Simulation summary

Within r2SCAN+rVV10 with HSE06 band edges, MgAs4(100) with a lutetium monosulfide (100) overlayer (remark: this method failed a lab check: a barrier's change between two metals on one substrate) is found to have a barrier height ΦBn of 1.04 eV and a barrier height ΦBp of 0.36 eV.